Nb2Cr3Mo4 (space group P-3m1) by TM (remark: doubtful: it includes the strain energy of another functional's geometry) -> formation energy 0.08 eV per atom
Ni2SbTe2 (space group P63/mmc) by r2SCAN+rVV10 -> mean on site force constant (Ni) 129 N/m, mean on site force constant (Sb) 134 N/m, mean on site force constant (Te) 112 N/m
popovite (Cu5O10As2) by r2SCAN+U -> splitting of the conduction edge between the spins 0.00 eV
InMnTl2O6 (space group P1) by r2SCAN meta-GGA -> elastic constant (C45) -2.4 GPa, elastic constant (C46) -8.0 GPa, elastic constant (C56) -2.7 GPa
Ac3YRb4Se8 (space group R-3m) by r2SCAN+rVV10 -> mean Bader charge (Rb) 0.79 e, mean Bader charge (Y) 2.00 e, mean Bader charge (Ac) 2.00 e, mean Bader charge (Se) -1.40 e
Co2MnGe (space group Fm-3m), biaxially strained by -4.5% in the (001) plane, cell otherwise fixed by r2SCAN+rVV10 -> magnetic moment 1.25 μB per atom; vs experiment: unstrained Co2MnGe (Fm-3m): saturation moment per atom = 1.27 μB (low temperature compared to Tc, SQUID magnetometry)
MgSe2O5 (space group Pbcn), Al on Mg's site by r2SCAN with HSE06 band edges -> transition level above valence band (+1/0) 2.60 eV, transition level below conduction band (+1/0) 1.79 eV
RhTaTi2 (space group P4/mmm) by r2SCAN meta-GGA -> wavelength (dip in reflectance) 440 nm, reflectance (dip in reflectance) 46 %
ZnSr2Ge2O7 melilite by r2SCAN meta-GGA -> strongest infrared line 310 cm-1, strongest infrared line's intensity 1352 km/mol, total infrared intensity 5840 km/mol, highest polar longitudinal frequency 863 cm-1
GaRuMnMg (space group F-43m) by r2SCAN + spin-orbit coupling -> orbital moments (spins along [110], Ru) 0.004 μB
AmO8I2 (space group P21/c) by r2SCAN+rVV10 -> electrons per atom (filled shells, O 2p) 4.7, band centre from the valence band top (filled shells, O 2p) -2.25 eV
BiZnO2F (space group P21/m) by r2SCAN+rVV10 -> mean Bader charge (Bi) 1.90 e, mean Bader charge (Zn) 1.39 e, mean Bader charge (O) -1.24 e, mean Bader charge (F) -0.80 e
Cu3Au3Ga (space group P63/m) by r2SCAN meta-GGA -> field gradient Vzz (Cu) -1.93 ×10²¹ V/m², field gradient's asymmetry (Cu) 0.26, quadrupole coupling size (Cu) 10.3 MHz, highest NQR line (Cu) 5.19 MHz, field gradient Vzz (Ga) 1.00 ×10²¹ V/m², field gradient's asymmetry (Ga) 0.00
Al3MoTi4 (space group P4/mmm) by DFT (PBEsol) -> formation energy -0.33 eV per atom
YLi5S4 (space group Immm) by r2SCAN shifted to the HSE06 gap -> refractive index at 589 nm (along a) 2.18, refractive index at 589 nm (along b) 2.16, refractive index at 589 nm (along c) 2.11
rhombohedral YOF(0001) covered by cubic Rb2S(111) by r2SCAN+rVV10 -> work of separation 0.21 J/m², shortest distance across 2.73 Å, interface dipole -0.53 eV